When MgScMoO4 in Imma (at 300 K) is calculated with r2SCAN+U, the lattice thermal conductivity κ$_L$ of an individual 100 nm crystallite along the a axis is 12 W/m·K, the phonon thermal conductivity in the b direction inside one 100 nm grain is 12 W/m·K and the lattice contribution to the thermal conductivity along c within one grain of size 100 nm is 12 W/m·K.
We ran r2SCAN+U on MnNbO$_4$ in C2/m (at 600 K) and found that its lattice thermal conductivity κ$_L$ of an individual 100 nm crystallite along the a axis is 3.5 W/m·K, its phonon thermal conductivity in the b direction inside one 100 nm grain is 4.1 W/m·K and its lattice contribution to the thermal conductivity along c within one grain of size 100 nm is 2.1 W/m·K.
When trigonal VSrTeO6 in P312, #149 (for T = 600 K) is calculated with r2SCAN, the lattice thermal conductivity κ$_L$ of an individual 100 nm crystallite along the a axis is 2.0 W/m·K, the phonon thermal conductivity in the b direction inside one 100 nm grain is 2.0 W/m·K and the lattice contribution to the thermal conductivity along c within one grain of size 100 nm is 1.2 W/m·K.
We ran r2SCAN on Sr$_3$YIrO$_6$ in R$\bar{3}$c (at 600 K) and found that its lattice thermal conductivity κ$_L$ of an individual 100 nm crystallite along the a axis is 2.0 W/m·K, its phonon thermal conductivity in the b direction inside one 100 nm grain is 2.0 W/m·K and its lattice contribution to the thermal conductivity along c within one grain of size 100 nm is 3.3 W/m·K.
We ran r2SCAN on ErOF in R-3m (at 600 K) and found that its lattice thermal conductivity κ$_L$ of an individual 100 nm crystallite along the a axis is 3.1 W/m·K, its phonon thermal conductivity in the b direction inside one 100 nm grain is 3.1 W/m·K and its lattice contribution to the thermal conductivity along c within one grain of size 100 nm is 2.1 W/m·K.
When LaRhTeO6 in P-31c (at 300 K) is calculated with r2SCAN, the lattice thermal conductivity κ$_L$ of an individual 100 nm crystallite along the a axis is 6.5 W/m·K, the phonon thermal conductivity in the b direction inside one 100 nm grain is 6.5 W/m·K and the lattice contribution to the thermal conductivity along c within one grain of size 100 nm is 4.3 W/m·K.
When MgGa$_4$O$_7$ in C2/c (at 600 K) is calculated with r2SCAN, the lattice thermal conductivity κ$_L$ of an individual 100 nm crystallite along the a axis is 2.4 W/m·K, the phonon thermal conductivity in the b direction inside one 100 nm grain is 2.0 W/m·K and the lattice contribution to the thermal conductivity along c within one grain of size 100 nm is 3.6 W/m·K.
We ran r2SCAN+rVV10 on HgGeTe in P3m1 (at 300 K) (remark: metallic, and in good metals electrons carry most of the heat; the lattice part leaves out scattering by electrons, so may be too high) and found that its lattice thermal conductivity κ$_L$ of an individual 100 nm crystallite along the a axis is 1.0 W/m·K, its phonon thermal conductivity in the b direction inside one 100 nm grain is 1.0 W/m·K and its lattice contribution to the thermal conductivity along c within one grain of size 100 nm is 0.73 W/m·K.